Simulation summary

1. Sr<sub>2</sub>Sc<sub>2</sub>O<sub>5</sub> in #12, vanadium incorporated on the Sc sublattice: the study of a defect (r2SCAN, along one configuration coordinate) width of the defect's emission band at half its height, at 300 K 0.71 eV, defect's Huang-Rhys factor 13.3